Calculated properties

Calculations on the (110) surface of LiHgTaS4 (space group I-4) with r²SCAN+rVV10 yield a γ_surf of 0.8 J m⁻².
Calculations on YCuZn2 (space group Cmcm, No. 63) with r2SCAN meta-GGA yield an Y-4d N(EF) per eV per Y atom of 0.94, a Cu-3d N(EF) per eV per Cu atom of 0.062 and a Zn-3d N(EF) per eV per Zn atom of 0.011.
Calculations on the (001) face of tulameenite (FePt2Cu) (terminated by a half layer of FeCu over 2 Pt) with r2SCAN meta-GGA yield an isotropic surface stress f (tensile positive) of 1.0 N/m.
Calculations on an AlTiSiN(11-20) slab (space group P6_3mc, No. 186) (7.1 Å film) with DFT-LDA (remark: doubtful: it includes the strain energy of another functional's geometry) yield a γ_surf of 1.2 J m⁻².